| Crystal | Space group | Case | Theory | Binding energy of the lowest singlet exciton by the Bethe-Salpeter equation [eV] | Height of the first bright exciton above the lowest singlet [meV] | Separation of the lowest singlet from the first that isn't dark [meV] | Total oscillator strength of the first bright exciton [per nm³] | Best-polarised oscillator strength of the first bright exciton [per nm³] | Height of the lowest singlet exciton above the lowest triplet [meV] |
|---|---|---|---|---|---|---|---|---|---|
| Cs2PtI4 | P4/mmm | gap: G0W0 | the Bethe-Salpeter equation (on r2SCAN's bands) | 1.417 | 1149 | 1149 | 0.22 | 0.3 | 459.7 |